| Compound | Space group | Theory | Result |
|---|---|---|---|
| cubic CoGaSn | F-43m | PET-OMAD-S (machine-learned potential) | unit-cell volume (12 atoms) 200.8 Å³ |
| tetragonal LaRu2GeSi | I4mm | PET-MAD-S 1.6 (machine-learned potential) | unit cell volume 184.4 Å³; number of atoms in the cell 10; volume per atom 18.44 Å³ |
| tetragonal RhCuAl2 | P4/mmm | PBEsol | unit cell volume 52.19 Å³; number of atoms in the cell 4 |
| tetragonal Zr2NbSb | P4/mmm | MS-B86bl | unit cell volume 83.71 Å³; number of atoms in the cell 4 |
| HfPdGe | F-43m | PBEsol | unit cell volume 224.0 Å³; number of formula units Z 4 |
| cubic RuSe2 | - | PBE+D3(BJ) | unit cell volume (Z = 4) 209.5 Å³ |
| monoclinic Na2Li3RuO4 | C2 | HSE06 | cell volume V (20 atoms) 233.5 Å³ |
| monoclinic Pt2CuAl | P2/m | r2SCAN | unit-cell volume (4 atoms) 56.71 Å³ |
| orthorhombic Li3Pt3As2 | Cmcm | r2SCAN | cell volume V 487.7 Å³; number of atoms in the cell 32; volume per atom 15.24 Å³ |
| orthorhombic BaScBi3 | Pbcm | r2SCAN+rVV10 | conventional cell volume 672.4 Å³; number of atoms in the cell 20 |
| ZrO2 | P42/nmc | PET-OMat-S (machine-learned potential) | unit cell volume 69.35 Å³; number of formula units Z 2 |
| tetragonal TiV2N | P4/nmm | r2SCAN | unit cell volume 93.92 Å³; number of atoms in the cell 8 |